Task: estimate the r2SCAN meta-GGA result for Ag2Al2GeO6 (#12).
Answer: closest Ge–O contact distance 1.86 Å, closest Al–O contact distance 1.89 Å and closest Ag–O contact distance 2.11 Å

Task: estimate the r2SCAN meta-GGA result for the Ni-Pd-Pt compound Ni2PdPt9 (#123).
Answer: closest Ni–Pt contact distance 2.70 Å, NN Pt–Pt separation 2.72 Å and closest Pd–Pt contact distance 2.75 Å

Q: What does r2SCAN meta-GGA give for Sr2Cu(PO4)2 (#12)?
A: The closest P–O contact distance is 1.51 Å, the closest Cu–O contact distance is 1.94 Å and the closest Sr–O contact distance is 2.47 Å.

Q: What does r2SCAN+U+rVV10 give for the thallium strontium iron chloride TlSrFe2Cl8 (#12)?
A: The closest Fe–Cl contact distance is 2.21 Å, the closest Sr–Cl contact distance is 2.88 Å and the closest Tl–Cl contact distance is 3.21 Å.

Q: What does r2SCAN meta-GGA give for the strontium dysprosium niobium oxide Sr2DyNbO6 (#14)?
A: The closest Nb–O contact distance is 2.00 Å, the closest Dy–O contact distance is 2.24 Å and the closest Sr–O contact distance is 2.51 Å.

Task: estimate the r2SCAN meta-GGA result for BaSc2Pd9 (R-3m).
Answer: NN Pd–Pd separation 2.58 Å, closest Sc–Pd contact distance 3.05 Å and closest Ba–Pd contact distance 3.10 Å

Q: What does r2SCAN meta-GGA give for HgSc(CO3)2 (P-1)?
A: The closest C–O contact distance is 1.26 Å, the closest Sc–O contact distance is 2.06 Å and the closest Hg–O contact distance is 2.27 Å.

Task: estimate the r2SCAN meta-GGA result for the Zr-Ni compound ZrNi4 (#74).
Answer: NN Ni–Ni separation 2.33 Å and closest Zr–Ni contact distance 2.63 Å

Q: What does r2SCAN meta-GGA give for HfTaCo (Fmmm)?
A: The NN Co–Co separation is 2.59 Å, the closest Ta–Co contact distance is 2.61 Å and the closest Hf–Co contact distance is 2.66 Å.

Task: estimate the r2SCAN meta-GGA result for ordered ScAs0.5P0.5 (#123).
Answer: closest Sc–As contact distance 2.70 Å and closest Sc–P contact distance 2.70 Å

Task: estimate the r2SCAN meta-GGA result for the lanthanum magnesium germanide La2MgGe6 (#12).
Answer: NN Ge–Ge separation 2.48 Å, closest Mg–Ge contact distance 2.66 Å and closest La–Ge contact distance 3.21 Å

Q: What does r2SCAN meta-GGA give for the Pt-Al compound Pt7Al (#225)?
A: The closest Pt–Al contact distance is 2.77 Å and the NN Pt–Pt separation is 2.77 Å.

Q: What does r2SCAN meta-GGA give for U2SeS (R-3m)?
A: The closest U–S contact distance is 2.80 Å and the closest U–Se contact distance is 2.95 Å.

Q: What does r2SCAN+rVV10 give for Tl2LaPmS4 (P2/m)?
A: The closest Pm–S contact distance is 2.83 Å, the closest La–S contact distance is 2.88 Å and the closest Tl–S contact distance is 3.22 Å.

Q: What does r2SCAN meta-GGA give for the La-Au-Al compound La2Au7Al12 (#147)?
A: The closest Au–Al contact distance is 2.58 Å and the closest La–Au contact distance is 3.28 Å.

Q: What does r2SCAN+U give for the strontium scandium molybdenum oxide Sr2ScMoO6 (#14)?
A: The closest Mo–O contact distance is 1.92 Å, the closest Sc–O contact distance is 2.06 Å and the closest Sr–O contact distance is 2.55 Å.

Q: What does r2SCAN+rVV10 give for the strontium gold antimonide Sr2Au5Sb3 (#72)?
A: The closest Au–Sb contact distance is 2.62 Å and the closest Sr–Au contact distance is 3.41 Å.

Q: What does r2SCAN meta-GGA give for PdP3O9 (#9)?
A: The closest P–O contact distance is 1.48 Å and the closest Pd–O contact distance is 1.97 Å.

Task: estimate the r2SCAN meta-GGA result for Pd2CuAs (Fm-3m).
Answer: closest Pd–As contact distance 2.65 Å and closest Pd–Cu contact distance 2.65 Å

Task: estimate the r2SCAN meta-GGA result for the Ba-Sr-Ag compound BaSr2Ag2 (#127).
Answer: NN Ag–Ag separation 2.85 Å, closest Sr–Ag contact distance 3.45 Å and closest Ba–Ag contact distance 3.46 Å

Task: estimate the r2SCAN+rVV10 result for the potassium magnesium aluminum antimonide KMgAlSb2 (#12).
Answer: closest Al–Sb contact distance 2.69 Å, closest Mg–Sb contact distance 2.80 Å and closest K–Sb contact distance 3.59 Å

Task: estimate the r2SCAN meta-GGA result for Ag3Au12Al (P4/mmm).
Answer: closest Au–Al contact distance 2.84 Å, NN Au–Au separation 2.84 Å and closest Ag–Au contact distance 2.90 Å

Task: estimate the r2SCAN meta-GGA result for the Ca-Pd-Al compound CaPd2Al10 (#63).
Answer: closest Pd–Al contact distance 2.59 Å, NN Al–Al separation 2.62 Å and closest Ca–Al contact distance 3.21 Å

Task: estimate the r2SCAN+rVV10 result for the potassium lithium iodide KLi2I3 (#115).
Answer: closest Li–I contact distance 2.73 Å and closest K–I contact distance 3.69 Å